Simulation summary

Crystal & Symmetry & Theory & Plasma frequency of the Drude term [eV] \\
\hline
Hf3C2N & P-3m1, No. 164 & r2SCAN, from the optical spectrum & 5.46 \\